First-principles data

Task: estimate the HSE06 hybrid DFT result for Ta<sub>2</sub>Ni<sub>2</sub>InGa (space group No. 115).
Answer: computed least direct gap 0.28 eV

Q: What does HSE06 hybrid DFT give for Tb₃CuSnSe₇ (space group #173) (remark: 4f levels left out)?
A: The computed least direct gap is 1.93 eV, the computed band gap with spin-orbit coupling is 1.86 eV and the computed least direct gap with spin-orbit coupling is 1.86 eV.

Task: estimate the HSE06 hybrid DFT result for CsGe<sub>2</sub>VBr<sub>8</sub> (space group No. 147).
Answer: computed least direct gap 2.15 eV

Q: What does HSE06 hybrid DFT give for C<sub>16</sub>H<sub>16</sub> (space group No. 118)?
A: The computed least direct gap is 4.22 eV and the computed band gap with spin-orbit coupling is 4.20 eV.

Q: What does HSE06 hybrid DFT give for C15H10N2S (space group P-1)?
A: The computed least direct gap is 3.52 eV and the computed band gap with spin-orbit coupling is 3.39 eV.

Q: What does HSE06 hybrid DFT give for C<sub>11</sub>H<sub>13</sub>NO<sub>3</sub> (space group No. 4)?
A: The computed least direct gap is 3.93 eV and the computed band gap with spin-orbit coupling is 3.90 eV.

Q: What does r2SCAN+U give for Ni<sub>2</sub>WO<sub>4</sub>(O<sub>2</sub>) (space group No. 7)?
A: The computed least direct gap is 1.65 eV.

Q: What does HSE06 hybrid DFT give for NiScF<sub>5</sub> (space group No. 15)?
A: The computed least direct gap is 6.37 eV.